DFT results

1. Na4Hf2Ge3O12 (R-3c): r²SCAN ab-plane hole mass 2.2 m₀, hole eff. mass (c direction) 7.8 m₀
2. amorphous Si51Sr23Sc20Ti6 oxynitride with 14% N: a learned potential volumetric mass density 3.301 g/cc, number density 71.831 atoms/nm³, mean cationic coordination number 5.117
3. CaAg3Ga2 (Cmmm), (130) surface: r²SCAN electron work function 3.9 eV
4. LaIr2Be2 (I4/mmm): r²SCAN ΔE_f -0.5 eV per atom
5. BaBi₂F₁₂ (P1̄, triclinic): r2SCAN+rVV10 hole effective mass at 12° from the a* axis 13 m₀, hole effective mass at 16° from the b axis 26 m₀
6. LaNi4Zn (Cmmm), on the lattice of LaPd4Zn: HSE wavenumber of the lowest-lying optical phonon at the Brillouin zone centre (negative if imaginary) 24.66 cm^-1
7. Ba4B2ON4 (Cmce), C on O's site: r2SCAN with HSE06 band edges zero-phonon line for electron capture in charge state +1 2.41 eV, relaxation energy E_rel (electron capture, initial charge +1) 0.63 eV, average vibrational quantum for electron capture by a centre of charge +1 40 meV, lower bound to the Huang-Rhys S factor for electron capture at a centre in charge state +1 15.9, classical barrier height E_b for radiationless electron capture at defect charge +1 1.24 eV, free-to-bound emission peak (radiative electron capture, initial q = +1) 1.77 eV
8. TlGaSiO₄ (P6₃, hexagonal): r²SCAN electron effective mass m* 0.80 m₀
9. SrMgP₃O₂N₅ (P2₁/c, monoclinic), Hᵢ center, under the most favorable growth conditions for the defect: r2SCAN with HSE06 band edges ΔE_f(q = +1) with the Fermi energy at the VBM -0.72 eV, ΔE_f(q = 0) with the Fermi energy at the VBM 3.38 eV, ΔE_f(q = -1) with the Fermi energy at the VBM 5.55 eV
10. ordered Mg₀.₂₅Zn₀.₇₅Se (I4̄2m, tetragonal), at T = 300 K: r²SCAN κ_lat 13 W/mK, lattice thermal conductivity without isotope scattering 13 W/mK, lattice thermal conductivity including grain-boundary scattering (100 nm grains) 5.6 W/mK, phonon thermal diffusivity D_ph 7.8 mm²/s, ρc_v 1.65 MJ/(m³ K), heat-capacity-weighted anharmonic phonon linewidth as a percentage of frequency 0.85
11. Ag₂PdAlF₆ (P1̄, triclinic): r²SCAN electron density-of-states effective mass 0.97 m₀, effective DOS N_c (T = 300 K) 2.4e+19 cm^-3, energy offset of the next same-spin conduction band 0.40 eV, effective mass of a hole (m*_h) 7.0 m₀, density of states effective mass of holes 7.3 m₀, valence-band effective DOS at 300 K 5e+20 cm^-3
12. Hf3Zr3CoGa2 (P-62m): r²SCAN first-neighbor distance r(Hf–Co) 2.54 Å, first-neighbor distance r(Zr–Ga) 2.90 Å